DFT results

Calculations on K3Nd3US8 (R-3m) with r2SCAN+rVV10 (remark: 4f levels left out) yield a hull distance of 30 meV/atom, a ρ of 3.98 g/cm^3, a net magnetisation without the 4f contribution of 0.00 μB per formula unit and a spin-orbit-corrected formation energy per atom of -2.050 eV/atom. Calculations on M'-EuTaO4 with r²SCAN yield a cv at 298 K of 0.290 kJ/(kg K). With r2SCAN+rVV10, we obtain for CrPoBr (P3m1) an effective density of states in the valence band at 300 K of 2.7e+19 cm^-3, an energy separation to the next valence band of the same spin of 0.00 eV and a magnitude of the VBM offset between spin channels of 0.83 eV. Calculations on LiNiO2 (C2/m) with r2SCAN+U yield a F_vib(50 K) of 71 meV/atom, a F_vib(100 K) of 71 meV/atom, a F_vib(200 K) of 65 meV/atom, a F_vib(298 K) of 53 meV/atom, a F_vib(600 K) of -20 meV/atom and a F_vib(1000 K) of -171 meV/atom. With r2SCAN+U, we obtain for Ba4MnTa3O12 (Im-3m) a N_5d(EF) of Ba in states/(eV·Ba atom) of 0.041, a N_3d(EF) of Mn in states/(eV·Mn atom) of 0.081, a N_5d(EF) of Ta in states/(eV·Ta atom) of 0.82 and a N_2p(EF) of O in states/(eV·O atom) of 0.047. Calculations on substitutional Rb on the Sr site (6-fold site) in Sr3SiO5 (P4/ncc) (substituted fraction x = 1/12) with HSE06 (remark: doubtful: it includes the strain energy of another functional's geometry) yield an energy of substitution of 5.0 eV. With PET-OMAD-S (machine-learned potential), we obtain for Lu4CS3 (I4/mmm) a minimum optical phonon frequency ω_min at the Γ point (imaginary modes negative) of 36.19 cm-1. With AM05, we obtain for AuCu6In (P-6m2) an electronic density of states near the Fermi level (within about 0.4 eV) of 0.267 states/eV per atom. With r²SCAN, we obtain for Cu15ZnAl4 (P4/mmm) a mean atomic volume of 12 Å3/atom. Calculations on wurtz-stannite Cu2HgSiSe4(010) covered by hexagonal Ti(0001) with r2SCAN+rVV10 yield a shortest interatomic distance across the interface of 2.44 Å and a potential step due to the interface dipole of -0.34 eV. Calculations on ordered In2.5Ga0.5PBi2 (C2) with r²SCAN yield a minimum optical phonon frequency ω_min at the Γ point (imaginary modes negative) of 26.27 cm-1. With r²SCAN, we obtain for Rb2Zr3OF12 (R-3m) (calculated at 300 K) a 100 × F_cubic/F_harmonic at classical thermal displacements of 16, a 100 × τ_4ph⁻¹/τ_total⁻¹ for heat-carrying modes of 10 and a tunnelling contribution as a percentage of thermal conductivity of 32.